r²SCAN predicts that Ba3Mg4Cd2Bi6 (C2/m) has a mass density of 6.39 g cm⁻³, a signed distance to the hull of all other phases (positive above) of 2 meV per atom and a cohesive energy per atom of 2.64 eV per atom.

r²SCAN gives orthorhombic ScPtGa2 (Cmcm, #63) an imaginary dielectric function ε_2 (interband only) at 3 eV of 13 and an imaginary dielectric function ε_2 (interband only) at 5 eV of 8.8.

r²SCAN predicts that tetragonal ScTiO (P4/nmm, #129) has an imaginary dielectric function ε_2 (interband only) at 0.5 eV of 68, an imaginary dielectric function ε_2 (interband only) at 0.75 eV of 49, an imaginary dielectric function ε_2 (interband only) at 1 eV of 38, an imaginary dielectric function ε_2 (interband only) at 1.25 eV of 25, an imaginary dielectric function ε_2 (interband only) at 1.5 eV of 16 and an imaginary dielectric function ε_2 (interband only) at 2 eV of 9.2.

r²SCAN+U and HSE06 predicts that monoclinic LiFeSi2O6 (C2/c, #15) has a highest polar longitudinal optical phonon frequency of 1179 cm-1.

r²SCAN+rVV10 gives the Bi–Mg exchange defect in α-Mg3Bi2 (charge: 0) a formation energy of a close antisite pair of 3.47 eV.

HSE06 predicts that Cl in an interstitial position (Cl_i) in non-crystalline Al28.57Mg14.29O57.14 (arithmetic mean over sites, Fermi level at E_V, with respect to molecular Cl2) (remark: this method failed its lab check; a learned potential made the glass) has an E_f (q = +1) of 0.09 eV, an E_f (q = 0) of 1.63 eV and an E_f (q = -1) of 2.82 eV.

r²SCAN predicts that the (100) monoclinic Bi2(SeO3)3 surface (P21/c, #14) (O termination above Se, from the bulk band edges) has a surface EA of 2.9 eV.

r²SCAN+rVV10 gives triclinic C24H26Cl2CoN4O16 (P-1, #2) a ⟨μ_spin(Co)⟩ including induced moments of 3 Bohr magnetons.

r²SCAN gives tetragonal Tl2AmP4O12 (I-4, #82) a hole effective mass along c of 50 m0.

MACE-MPA-0 (machine-learned potential) gives tetragonal TaW7 (P4/mmm, #123) a lowest ω_opt(Γ) (< 0 if imaginary) of 126.3 cm-1.

r²SCAN with spin–orbit coupling predicts that n-type carriers in orthorhombic TlHCO2 (Pnna, #52) has a thermoelectric power at 300 K and a carrier density of 1e+18 cm⁻³ of -484 μV K⁻¹, a thermoelectric power at 300 K and a carrier density of 1e+19 cm⁻³ of -291 μV K⁻¹, a thermoelectric power at 300 K and a carrier density of 1e+20 cm⁻³ of -136 μV K⁻¹ and a thermoelectric power at 300 K and a carrier density of 1e+21 cm⁻³ of -49 μV K⁻¹.

phonons alone in r²SCAN, at 300 K predicts that tetragonal V2Mo3H (I-4m2, #119) has an electron MFP at 300 K from r²SCAN of 12.9 nm.

r²SCAN gives orthorhombic La2Au (Pnma, #62) (remark: metallic, and in good metals electrons carry most of the heat) a ratio of bulk modulus to shear modulus of 3.14, a speed of longitudinal sound waves of 2.75 km s⁻¹, a transverse sound velocity of 1.30 km s⁻¹, an average sound velocity of 1.46 km s⁻¹, a Debye characteristic temperature of 139 K and a minimum lattice thermal conductivity of 0.30 W/m·K.

r²SCAN gives rhombohedral Sc2Co3Cu (R-3m, #166) an ε′(633 nm) of -4.1 and a dielectric loss factor ε″ at 633 nm wavelength of 22.

r²SCAN+rVV10 predicts that monoclinic C12H8AgN2O4 (P21/c, #14) has a bulk modulus K of 22 GPa.

r²SCAN gives monoclinic Pd8SiBi2 (C2/m, #12) an imaginary dielectric function ε_2 (interband only) at 3 eV of 10 and an imaginary dielectric function ε_2 (interband only) at 5 eV of 7.2.

r²SCAN predicts that tetragonal SrLaPd5Ge2 (P4/mmm, #123) has a heat of formation of -0.7 eV per atom.

r²SCAN+rVV10 gives RbSrNpBr6 (P-31c) a net magnetization of 0.4 μ_B/atom.

r²SCAN predicts that monoclinic La4Ir2Pd (C2/m, #12) has a DOS at E_F of 0.81 per eV per atom.

r²SCAN predicts that monoclinic Ca2MgZn2 (C2/c, #15) has a volume per atom of 25 Å^3/atom.

r²SCAN gives BaCu2F7 (C2/c) a heat of formation of -2.6 eV per atom.

r²SCAN predicts that Sc2NiAl (Pmm2) has a DOS at E_F of 0.43 per eV per atom.

MS2 predicts that monoclinic ordered MgGeP0.5As0.5Bi (C2, #5) (remark: doubtful: it includes the strain energy of another functional's geometry) has a Mg2Ge2PAs3–Mg2Ge2PBi3 mixing energy (C2 endmembers as reference) of 34.92 meV per atom.

r²SCAN predicts that M'-TbTaO4 has a mean Bader charge on terbium atoms of 2.26 e, a mean Bader charge on tantalum atoms of 2.97 e and a mean Bader charge on oxygen atoms of -1.31 e.